DFT results

Task: estimate the GGA-PBEsol result for GaGdO3 in Cmcm.
Answer: unit cell volume 220.4 Å³, number of atoms in the cell 20 and volume per atom 11.02 Å³